Task: estimate the HSE06 hybrid DFT result for a defect pair of a Cl substitutional on Se and a Re substitutional on W (ClSe–ReW) in 2H-tungsten diselenide (P6<sub>3</sub>/mmc, No. 194) (remark: the donor level of Re_W is probably too deep).
Answer: E<sub>bind</sub> (energy cost of separating the pair) for Cl<sub>Se</sub><sup>•</sup> + Re<sub>W</sub><sup>•</sup> -> (Cl<sub>Se</sub>–Re<sub>W</sub>)<sup>••</sup> -0.66 eV, E<sub>bind</sub> (energy cost of separating the pair) for Cl<sub>Se</sub><sup>•</sup> + Re<sub>W</sub><sup>×</sup> -> (Cl<sub>Se</sub>–Re<sub>W</sub>)<sup>•</sup> 0.20 eV and E<sub>bind</sub> (energy cost of separating the pair) for Cl<sub>Se</sub><sup>×</sup> + Re<sub>W</sub><sup>×</sup> -> (Cl<sub>Se</sub>–Re<sub>W</sub>)<sup>×</sup> 0.74 eV

Q: What does HSE06 hybrid DFT give for a defect pair of a Si substitutional on Y and a Si substitutional on Y (SiY–SiY) in cubic yttrium oxide (remark: the host may rearrange around Si_Y–Si_Y(-2); some electrons of Si_Y(-2) may be the host's own)?
A: The E<sub>bind</sub> (energy cost of separating the pair) for Fermi energy at the conduction band edge is 0.30 eV.

Q: What does HSE06 hybrid DFT give for a defect pair of a Ga substitutional on Sn and a Na substitutional on Sn (GaSn–NaSn) in α-tin monoxide (P4/nmm, No. 129)?
A: The E<sub>bind</sub> (energy cost of separating the pair) for Ga<sub>Sn</sub><sup>•</sup> + Na<sub>Sn</sub>′ -> (Ga<sub>Sn</sub>–Na<sub>Sn</sub>)<sup>×</sup> is 0.35 eV and the E<sub>bind</sub> (energy cost of separating the pair) for Ga<sub>Sn</sub>′ + Na<sub>Sn</sub>′ -> (Ga<sub>Sn</sub>–Na<sub>Sn</sub>)′′ is -0.09 eV.

Q: What does HSE06 hybrid DFT give for a defect pair of a Cl substitutional on Te and a Te monovacancy (ClTe–VTe) in zincblende zinc telluride (remark: Cl_Te–v_Te(0) can rearrange into a lower defect; the host may rearrange around Cl_Te–v_Te(0); v_Te can rearrange into a lower defect)?
A: The E<sub>bind</sub> (energy cost of separating the pair) for neutral pair from neutral constituents is 1.04 eV.

Q: What does PBE0 give for a defect pair of a B substitutional on Si and a Ga substitutional on Si (BSi–GaSi) in α-quartz silica?
A: The E<sub>bind</sub> (energy cost of separating the pair) for B<sub>Si</sub><sup>×</sup> + Ga<sub>Si</sub>′ -> (B<sub>Si</sub>–Ga<sub>Si</sub>)′ is 0.75 eV and the E<sub>bind</sub> (energy cost of separating the pair) for B<sub>Si</sub>′ + Ga<sub>Si</sub>′ -> (B<sub>Si</sub>–Ga<sub>Si</sub>)′′ is -0.99 eV.

Q: What does r2SCAN meta-GGA give for Al on B's site next to C on B's site in h-BN (P63/mmc)?
A: The E<sub>bind</sub> (energy cost of separating the pair) for Al<sub>B</sub><sup>×</sup> + C<sub>B</sub><sup>•</sup> -> (Al<sub>B</sub>–C<sub>B</sub>)<sup>•</sup> is 0.41 eV, the E<sub>bind</sub> (energy cost of separating the pair) for Al<sub>B</sub><sup>×</sup> + C<sub>B</sub><sup>×</sup> -> (Al<sub>B</sub>–C<sub>B</sub>)<sup>×</sup> is 0.17 eV and the E<sub>bind</sub> (energy cost of separating the pair) for Al<sub>B</sub>′ + C<sub>B</sub><sup>×</sup> -> (Al<sub>B</sub>–C<sub>B</sub>)′ is 0.54 eV.

Q: What does r2SCAN meta-GGA give for a defect pair of a Be substitutional on Ga and a Si substitutional on Ga (BeGa–SiGa) in CuAu-type In<sub>0.5</sub>Ga<sub>0.5</sub>As (atomically ordered alloy) (remark: Be_Ga–Si_Ga(0) can rearrange into a lower defect)?
A: The E<sub>bind</sub> (energy cost of separating the pair) for Be<sub>Ga</sub>′ + Si<sub>Ga</sub><sup>•</sup> -> (Be<sub>Ga</sub>–Si<sub>Ga</sub>)<sup>×</sup> is 0.25 eV.

Task: estimate the r2SCAN meta-GGA result for a defect pair of interstitial H and interstitial H (H<sub>i</sub>–H<sub>i</sub>) in zincblende aluminum arsenide.
Answer: E<sub>bind</sub> (energy cost of separating the pair) for H<sub>i</sub>′ + H<sub>i</sub><sup>•</sup> -> (H<sub>i</sub>–H<sub>i</sub>)<sup>×</sup> 1.93 eV

Q: What does HSE06 hybrid DFT give for La on Hf's site next to Sc on Hf's site in HfZrO4 (Pc) (an ordered alloy) (remark: the host may rearrange around La_Hf–Sc_Hf(+2); the host may rearrange around La_Hf(+1); the host may rearrange around Sc_Hf(+1))?
A: The E<sub>bind</sub> (energy cost of separating the pair) for La<sub>Hf</sub><sup>•</sup> + Sc<sub>Hf</sub><sup>•</sup> -> (La<sub>Hf</sub>–Sc<sub>Hf</sub>)<sup>••</sup> is 0.96 eV.

Task: estimate the HSE06 hybrid DFT result for Ti on Hf's site next to Y on Hf's site in HfSiO4 (I41/amd).
Answer: E<sub>bind</sub> (energy cost of separating the pair) for Fermi energy at the valence band edge 0.52 eV, E<sub>bind</sub> (energy cost of separating the pair) for Fermi energy at mid-gap 0.02 eV, E<sub>bind</sub> (energy cost of separating the pair) for Fermi energy at the conduction band edge -0.65 eV and E<sub>bind</sub> (energy cost of separating the pair) for neutral pair from neutral constituents 0.20 eV

Task: estimate the HSE06 hybrid DFT result for a defect pair of In at a substitutional site and Si at a substitutional site (InGe–SiGe) in diamond-cubic germanium (Fd-3m, No. 227).
Answer: E<sub>bind</sub> (energy cost of separating the pair) for Fermi energy at the valence band edge -0.02 eV, E<sub>bind</sub> (energy cost of separating the pair) for Fermi energy at mid-gap -0.02 eV, E<sub>bind</sub> (energy cost of separating the pair) for Fermi energy at the conduction band edge -0.02 eV and E<sub>bind</sub> (energy cost of separating the pair) for neutral pair from neutral constituents -0.02 eV

Q: What does HSE06 hybrid DFT give for a defect pair of a Ca substitutional on Ga and an O monovacancy (CaGa–VO) in beta-gallium oxide?
A: The E<sub>bind</sub> (energy cost of separating the pair) for Fermi level at the host's own trapped hole's level is 0.47 eV, the E<sub>bind</sub> (energy cost of separating the pair) for Fermi energy at mid-gap is 1.03 eV, the E<sub>bind</sub> (energy cost of separating the pair) for Fermi energy at the conduction band edge is 0.50 eV and the E<sub>bind</sub> (energy cost of separating the pair) for neutral pair from neutral constituents is 2.28 eV.